Computed values

La3MgO [Imm2] by r²SCAN+rVV10 → maximum ρλ over the transport axes 26.0 ×10⁻¹⁶ Ω m²
Sc8Ag2Zn [C2/m] by DFT-r2SCAN → maximum ρλ over the transport axes 170 ×10⁻¹⁶ Ω m²
Sc2IrAl [P4/mmm] by DFT-r2SCAN → maximum ρλ over the transport axes 20.1 ×10⁻¹⁶ Ω m²
CaNiGa4 [Cmcm] by DFT-r2SCAN → maximum ρλ over the transport axes 21.2 ×10⁻¹⁶ Ω m²
Y3Au3Ga8 [C2/m] by DFT-r2SCAN → maximum ρλ over the transport axes 31.7 ×10⁻¹⁶ Ω m²
UPtIn [P-62m] by DFT-r2SCAN → maximum ρλ over the transport axes 67.6 ×10⁻¹⁶ Ω m²
YCu8Zn4 [I4/mmm] by DFT-r2SCAN → maximum ρλ over the transport axes 14.4 ×10⁻¹⁶ Ω m²
WNi2Rh [Pnma] by DFT-r2SCAN → maximum ρλ over the transport axes 24.2 ×10⁻¹⁶ Ω m²
SnGe5Te7 [Cmc21] by r²SCAN+rVV10 → maximum ρλ over the transport axes 77.4 ×10⁻¹⁶ Ω m²
YSc2MgPd4 [R-3m] by DFT-r2SCAN → maximum ρλ over the transport axes 10.7 ×10⁻¹⁶ Ω m²
Y4SnTeSe2 [P2/m] by r²SCAN+rVV10 → maximum ρλ over the transport axes 26.3 ×10⁻¹⁶ Ω m²
Pt4AlSi3 [Pm] by DFT-r2SCAN → maximum ρλ over the transport axes 26.8 ×10⁻¹⁶ Ω m²
Sr2MgRh4Sn3 [P-4m2] by DFT-r2SCAN → maximum ρλ over the transport axes 24.2 ×10⁻¹⁶ Ω m²
CaLa5Zn4 [P4/mmm] by DFT-r2SCAN → maximum ρλ over the transport axes 155 ×10⁻¹⁶ Ω m², current spin polarisation P 0.0 %
La4AsP2Te [P2/m] by r²SCAN+rVV10 → maximum ρλ over the transport axes 33.7 ×10⁻¹⁶ Ω m²
Nb14RuPd [Cmmm] by DFT-r2SCAN → maximum ρλ over the transport axes 11.5 ×10⁻¹⁶ Ω m²
Mg3Cu4Ga2 [C2/m] by DFT-r2SCAN → maximum ρλ over the transport axes 18.8 ×10⁻¹⁶ Ω m²
LaPdZn3 [Cmcm] by DFT-r2SCAN → maximum ρλ over the transport axes 37.9 ×10⁻¹⁶ Ω m²
Pt2ZrGe [Cmcm] by DFT-r2SCAN → maximum ρλ over the transport axes 33.0 ×10⁻¹⁶ Ω m²
Ca3Zn8 [Immm] by DFT-r2SCAN → maximum ρλ over the transport axes 16.2 ×10⁻¹⁶ Ω m²
LaYAuSi3 [Fmmm] by DFT-r2SCAN → maximum ρλ over the transport axes 40.9 ×10⁻¹⁶ Ω m²
La6Ga2C [P21/c] by DFT-r2SCAN → maximum ρλ over the transport axes 53.0 ×10⁻¹⁶ Ω m²
SrCaMg [P4/nmm] by DFT-r2SCAN → maximum ρλ over the transport axes 29.6 ×10⁻¹⁶ Ω m²
Ta2CrRh [P4/mmm] by DFT-r2SCAN → maximum ρλ over the transport axes 12.9 ×10⁻¹⁶ Ω m²
Y4MgZn3 [Pmmm] by DFT-r2SCAN → maximum ρλ over the transport axes 16.0 ×10⁻¹⁶ Ω m²
Hf3MoFe8 [R3m] by DFT-r2SCAN → maximum ρλ over the transport axes 18.9 ×10⁻¹⁶ Ω m², current spin polarisation P -22 %
Ba3Au4Ga4 [Immm] by DFT-r2SCAN → maximum ρλ over the transport axes 39.8 ×10⁻¹⁶ Ω m²
Ca2Zn3Al5 [P-4m2] by DFT-r2SCAN → maximum ρλ over the transport axes 51.0 ×10⁻¹⁶ Ω m²
Ca2Au3AlGe4 [P-4m2] by DFT-r2SCAN → maximum ρλ over the transport axes 54.9 ×10⁻¹⁶ Ω m²
HfZr6Zn2 [P-1] by DFT-r2SCAN → maximum ρλ over the transport axes 22.1 ×10⁻¹⁶ Ω m²
Ni2RuInB [P4/mmm] by DFT-r2SCAN → maximum ρλ over the transport axes 36.3 ×10⁻¹⁶ Ω m²
Ba6NiAu2 [Pnnm] by DFT-r2SCAN → maximum ρλ over the transport axes 65.7 ×10⁻¹⁶ Ω m²